Simulation summary

* Pb2CdSSe2 [P-3m1]: r2SCAN lowest optical phonon at the zone centre (negative if imaginary) 45.02 cm⁻¹
* LiVCoAl [F-43m], +2.4% equibiaxial strain in (001): PBEsol lowest optical phonon at the zone centre (negative if imaginary) 220.3 cm⁻¹
* CuAuSn [I4/mmm]: PBEsol lowest optical phonon at the zone centre (negative if imaginary) 39.17 cm⁻¹
* InGa3P2As2 [P3m1], at p = 4 GPa: PET-OMAD-S (machine-learned potential) lowest optical phonon at the zone centre (negative if imaginary) 38.01 cm⁻¹